First-principles data

PBE0 run on ferroelectric orthorhombic HfO2, (Y_Hf + Sr_Hf) complex (remark: the host may rearrange around Sr_Hf(+1)) finished: Eb ((Sr_Hf–Y_Hf)^0 from Sr_Hf^+1 + Y_Hf^-1, positive if bound) = 0.38 eV